1. Zr4N3 (space group Cmmm, No. 65): PET-OMAD-S (machine-learned potential) unit-cell volume (Z = 2) 189.5 Å³
2. Sc4Te3 (space group Cmmm, No. 65): r2SCAN unit-cell volume 370.6 Å³, number of atoms in the cell 14
3. Hf2CrIn (space group Cmmm): r2SCAN unit-cell volume 151.8 Å³, number of formula units Z 2, volume per atom 18.97 Å³
4. Co14Mn3Y2 (space group R-3m, No. 166): r2SCAN unit-cell volume (hexagonal axes, Z = 3) 747.3 Å³
5. SmVO3 (space group Pm-3m): PBEsol unit-cell volume 54.85 Å³, number of atoms in the cell 5
6. MgPb2S3 (space group P-3m1, No. 164): r2SCAN unit-cell volume 141.5 Å³, number of atoms in the cell 6
7. Fe2CoAuN (space group P4/mmm): PET-OMat-S (machine-learned potential) unit-cell volume (5 atoms) 57.65 Å³
8. Al2Sr3P4 (space group C2/c, No. 15): HSE06 unit-cell volume 894.2 Å³, number of formula units Z 4, volume per atom 24.84 Å³
9. ordered La2YSb1.5P0.5 (space group Amm2, No. 38): PBEsol unit-cell volume (20 atoms) 575.9 Å³, volume per atom 28.80 Å³
10. A15 IrV3: SCAN unit-cell volume 106.1 Å³, number of formula units Z 2
11. Bi3S3Se2 (space group I4/mmm, No. 139): r2SCAN+D3(BJ) (remark: doubtful: this method may have relaxed the cell to another structure than the given one) unit-cell volume (Z = 4) 830.9 Å³
12. copper: r2SCAN unit-cell volume 45.89 Å³, number of atoms in the cell 4, volume per atom 11.47 Å³
13. Pb2CdSnTe4 (space group R3m): PBE0+SOC unit-cell volume (hexagonal axes, Z = 3) 773.9 Å³, volume per atom 32.25 Å³
14. In2V3HfC2 (space group P3m1, No. 156): PET-MAD-S 1.6 (machine-learned potential) unit-cell volume (Z = 1) 115.0 Å³, volume per atom 14.38 Å³
15. hcp lutecium: RPBE unit-cell volume 61.08 Å³, number of atoms in the cell 2, volume per atom 30.54 Å³
16. EuICl (space group Pmmn, No. 59): r2SCAN+rVV10 unit-cell volume (Z = 2) 235.8 Å³, volume per atom 39.30 Å³